When Pt₂Co₇La₃ [#166] is calculated with DFT (r2SCAN), the volume magnetization μ_0M is 0.10 T and the spin polarisation P(E_F) is -19 %. We ran r²SCAN+rVV10 on ZrC(100) on bcc W(100) and found that its ideal work of separation (W_sep) is 3.67 J/m2, its d_min (film–substrate) is 2.17 Å and its work function difference (ZrC minus W) is -0.272 eV. When an O(As) center in SnMg₂SiAs₄ [#82] is calculated with r²SCAN+rVV10 with HSE06 band edges, the number of unpaired electrons in the +1 charge state is 0.00, the number of unpaired electrons in the 0 charge state is 1 and the number of unpaired electrons in the -1 charge state is 0.00. When ZrHfC₂ [#123] is calculated with DFT (r2SCAN), the formation energy from the elements is -1.04 eV atom⁻¹. When K₂Pu₃O₁₄Te₂ [#2] is calculated with hybrid DFT (HSE06), the calculated minimum vertical gap between the valence and conduction bands is 2.71 eV. When Zn₄NbSc [#216] is calculated with DFT (r2SCAN), the scandium electric field gradient (V_zz) is 0.00 ×10²¹ V/m², the niobium electric field gradient (V_zz) is 0.00 ×10²¹ V/m², the zinc electric field gradient (V_zz) is 3.18 ×10²¹ V/m², the asymmetry parameter of the electric field gradient at Zn is 0.00, the Zn quadrupolar coupling constant C_Q (absolute value) is 9.39 MHz and the highest NQR transition frequency for Zn is 2.82 MHz. We ran DFT (r2SCAN) on SnFeSc₂C [#123] and found that its bare Drude plasma energy is 2.76 eV, its minimum unscreened ħω_p over polarizations is 2.57 eV, its energy of the lowest-lying plasmon is 15.44 eV, its solar-weighted absorptance of an optically thick sample is 50 %, its T_vis of a 10 nm film is 30 % and its spectral width of the indefinite-permittivity range is 0.00 eV. We ran DFT (r2SCAN) on TlKI₂ [#160] (uniaxial strain ε = +4.5% along [112̄0]) and found that its softest optical mode frequency at q = 0 (negative if unstable) is 37.48 cm-1, its ⟨ε_∞⟩ is 3.639 and its long-wavelength refractive index n_∞ averaged over polarisation directions is 1.908.